First-principles data

[PBEsol] CsSbI6 in R-3m: cell volume V (hexagonal axes) = 1015 Å³, number of atoms in the cell = 24
[PBE+D3(BJ)] Cl6Li2Re in No. 148: cell volume V (hexagonal axes) = 565.0 Å³, number of atoms in the cell = 27
[PBEsol] Mg7Se6Te in No. 160: cell volume V (hexagonal axes) = 1138 Å³, number of formula units Z = 3, volume per atom = 27.10 Å³
[rVV10] VNbS4 in P-6m2: cell volume V = 114.5 Å³, number of atoms in the cell = 6
[MACE-MPA-0 (machine-learned potential)] HgSTeZn in No. 156: cell volume V = 113.5 Å³, number of formula units Z = 1
[BEEF-vdW] Cd2GaInPt4 in No. 123: cell volume V = 279.8 Å³, number of atoms in the cell = 16
[r²SCAN+rVV10] Ba2Sc2Bi2S in I4/mmm: cell volume V = 437.4 Å³, number of atoms in the cell = 14, volume per atom = 31.24 Å³
[r2SCAN] AlLuO3 in No. 11: cell volume V (20 atoms) = 219.6 Å³
[PBEsol] Fr2MoCuI6 in Fm-3m (remark: not the ground state): cell volume V = 1432 Å³, number of atoms in the cell = 40
[LDA] GeSe3Sn2 in No. 164: cell volume V = 143.3 Å³, number of atoms in the cell = 6
[LDA] ZB InP: cell volume V = 197.4 Å³, number of formula units Z = 4
[r2SCAN] N2YZr in No. 166: cell volume V (hexagonal axes, Z = 3) = 157.8 Å³